Simulation summary

* Sr/AlN (0001) interface: DFT-r2SCAN interfacial energy γ 1.24 J/m^2
* MoOs3 intermetallic in P63/mmc: DFT-r2SCAN Drude plasma energy ħΩ_p 6.42 eV, Fermi-surface rms average of v_F 5.40 ×10⁵ m/s, product of resistivity and mean free path 6.96 ×10⁻¹⁶ Ω m², plasma frequency along the direction where it is lowest 5.25 eV, maximum plasma frequency 8.27 eV, product of resistivity and electron mean free path along the most favourable axis 4.29 ×10⁻¹⁶ Ω m²
* TaTiAlMo5 intermetallic in I4mm: DFT-HSE06 DOS within ~0.2 eV of E_F 0.674 states/eV per atom
* CrO6P2 in C2/c: r²SCAN+U magnetic moment per atom 0.00 Bohr magnetons per atom
* SiS2 (silicon disulfide) in P21/c, Pt_Si, 1 in 12: HSE06+D3(BJ) (remark: doubtful: it includes the strain energy of another functional's geometry) ΔE_sub 3.80 eV
* gold gallium aluminum oxide (Au2GaAlO4) in P-3m1, carriers: holes: PBEsol, with HSE06's band energies hole mobility along the highest-mobility axis (full matrix elements) 170 cm² V⁻¹ s⁻¹, ab-plane hole mobility μ_h for tetragonal, trigonal or hexagonal symmetry 170 cm² V⁻¹ s⁻¹, hole mobility parallel to the c axis of a uniaxial crystal 18 cm² V⁻¹ s⁻¹, μ_W for holes 770 cm² V⁻¹ s⁻¹, hole transport relaxation time τ_h 44 fs, magnitude of the thermoelectric power α for hole doping of 10¹⁸ cm⁻³ within that model 580 μV K⁻¹
* neptunium gold silicide (NpAu2Si2) in I4/mmm: DFT-r2SCAN density ρ 12.1 g/cm3
* NiScAlS4 in Imma: r²SCAN+rVV10 density ρ 3.28 g/cm3, signed distance to the hull of all other phases (positive above) 42 meV atom⁻¹, atomisation energy per atom 4.94 eV atom⁻¹
* Hf2Cu3Ga in Fmmm: DFT-r2SCAN Cu–Cu nearest-neighbor distance 2.42 Å, NN Cu–Ga separation 2.43 Å, NN Hf–Cu separation 2.84 Å, NN Hf–Ga separation 2.87 Å
* CuFe3Mn2O24P6 in P1: DFT-HSE06 calculated band-gap energy 1.53 eV
* LaMg3Co intermetallic in P21/m: DFT-r2SCAN elastic constant C46 8.2 GPa
* vanadium platinum boride (VPtB) in Cmcm: DFT-r2SCAN compression modulus 260 GPa
* potassium cadmium plutonium sulfide (K2CdPuS4) in P2/m: r²SCAN+rVV10 absolute local spin moment on Pu including SOC 3.81 Bohr magnetons, net spin magnetisation including spin-orbit coupling 3.85 μB per formula unit
* palladium boride (Pd5B) in C2/m: DFT-r2SCAN plasma frequency anisotropy ω_p,mid/ω_p,max along the principal axes 0.94, solar absorptivity of a planar surface 35 %, luminous transmittance in daylight (10 nm film) 27 %, plasmonic figure of merit −ε′/ε″ at 633 nm 0.445, reflectivity at 633 nm 63 %, 633 nm reflectivity contrast between light polarizations 0 points
* La4Pd12Pt intermetallic in Im-3m: DFT-r2SCAN (remark: metallic, and in good metals electrons carry most of the heat) Pugh's ductility index (B/G) 4.85, speed of sound (longitudinal) 3.93 km s⁻¹, shear-wave speed c_s 1.58 km s⁻¹, average elastic wave velocity v_m 1.79 km s⁻¹, Debye temperature 200 K, minimum lattice contribution to the thermal conductivity 0.56 W/m-K
* Ag2BiGaO12Te2Zn2 in I41/acd: DFT-r2SCAN compression modulus 121 GPa
* stannite CuZn2GaSe4 in I-42m, at 600 K: DFT-r2SCAN a-axis κ_ph within one 100 nm crystallite 2.5 W/m-K, b-axis κ_ph within one 100 nm crystallite 2.5 W/m-K, lattice thermal conductivity along the c axis within a single 100 nm grain 2.5 W/m-K
* magnesium manganese molybdenum nitride (MgMnMo2N4) in P2/c, at 600 K: DFT-r2SCAN a-axis κ_ph within one 100 nm crystallite 3.8 W/m-K, b-axis κ_ph within one 100 nm crystallite 14 W/m-K, lattice thermal conductivity along the c axis within a single 100 nm grain 14 W/m-K
* Ti4RhIr intermetallic in P4/mmm: DFT-r2SCAN average volume of rhodium atoms by Bader partitioning 21.1 Å³, average volume of iridium atoms by Bader partitioning 22.4 Å³
* magnesium cadmium telluride (Mg3CdTe4) in P-43m, Mg 2p3/2 photoelectron line: DFT-HSE06 binding energy E_B (E_VBM = 0) 49.38 eV
* NbSeCl3 in P2/c: r²SCAN+rVV10 calculated min. direct gap 1.13 eV
* NaNi2RuO6 in R3: r²SCAN+U convex hull distance ΔE_hull 102 meV atom⁻¹, density ρ 5.46 g/cm3
* C12H6N2O2S2 in P21/c: r²SCAN+rVV10 elastic constant C44 11.4 GPa, elastic constant C55 17.4 GPa, elastic constant C66 10.0 GPa, elastic constant C15 -8.1 GPa, elastic constant C25 3.8 GPa, elastic constant C35 -19.2 GPa
* XeBr2 in Pmma, no spin: r²SCAN+rVV10 enthalpy of formation -0.06 eV atom⁻¹